Simulation summary

MoSr2O5 [C2, #5] by DFT (PBEsol) → unit cell volume (16 atoms) 272.2 Å³, volume per atom 17.02 Å³
AcSr2NaTe4 [P2/m, #10] by r2SCAN meta-GGA → unit cell volume 299.2 Å³, number of atoms in the cell 8
AlZrNbN3 [I4mm, #107] by DFT (PBE) → unit cell volume 127.6 Å³, number of atoms in the cell 12
PbLa2Te [R-3m, #166] by r2SCAN+rVV10 → unit cell volume (hexagonal axes) 424.0 Å³, number of atoms in the cell 12, volume per atom 35.33 Å³
CrSb2 [Pnnm, #58] by DFT (PBE) → unit cell volume (Z = 2) 138.3 Å³, volume per atom 23.05 Å³
Sc3Ge2Sb [Pmmn, #59] by r2SCAN+rVV10 → unit cell volume (12 atoms) 251.5 Å³
ordered GeS0.5Te0.5 [P4/mmm, #123] by PET-MAD-S 1.6 (machine-learned potential) → unit cell volume 94.39 Å³, number of atoms in the cell 4
SnCa2S4 [Ama2, #40] by PET-MAD-S 1.6 (machine-learned potential) → unit cell volume 690.2 Å³, number of atoms in the cell 28
Ta2CTe2 [P63mc] by rev-vdW-DF2 → unit cell volume 195.6 Å³, number of formula units Z 2
Sb3Te2S [P-3m1, #164] by vdW-DF3-opt2 → unit cell volume (Z = 2) 359.5 Å³
PaGaInCl6 [P-31c, #163] by r2SCAN+rVV10 → unit cell volume (18 atoms) 585.5 Å³
SnInAuAg3 [P3m1, #156] by N12 → unit cell volume (6 atoms) 115.4 Å³